Computed values

Formula & Space group & System & Theory & Remark & Result \\
\hline
HfS$_{2}$/ZrSeS bilayer & - & - & r²SCAN+rVV10 with HSE06 band edges & this method failed a lab check: barrier for holes & hole barrier from ZrSeS into HfS$_{2}$ 0.636 eV \\
BaYCuTe$_{3}$ & Cmcm, #63 & free holes & HSE06 + spin-orbit coupling & - & largest ratio of power factor to scattering time at 300 K with a thermopower of at least 100 μV/K in magnitude 3.2 ×10¹⁰ W/(m K² s) \\
C26H14Cl2N2O4 & P-1 & - & r²SCAN+rVV10 shifted to the HSE06 gap & - & long-wavelength refractive index 2.10; electronic contribution to the dielectric constant 4.42; n at 589 nm 2.15; long-wavelength refractive-index anisotropy 1.051; birefringence value (Δn) at λ = 589 nm 1.834; threshold energy for direct absorption of 1 per micrometer 1.79 eV \\
HgSnS & Cmcm, #63 & n-type conduction & r²SCAN + spin-orbit coupling & The undoped crystal's own electrons and holes change the coefficient by 10 μV/K or more up to 10²⁰ per cm³ at 300 K, up to 10²¹ at 600 K and up to 10²¹ at 900 K, and the second set's often at heavier doping and lower temperature too. Those values hang on the overlap, and on giving electrons and holes the same relaxation time. r2SCAN can close a real gap. HSE06 gives these bands no gap & max. power factor/τ (T = 300 K) 2.8 ×10¹⁰ W/(m K² s); max. power factor/τ (T = 600 K) 6.9 ×10¹⁰ W/(m K² s); max. power factor/τ (T = 900 K) 14 ×10¹⁰ W/(m K² s) \\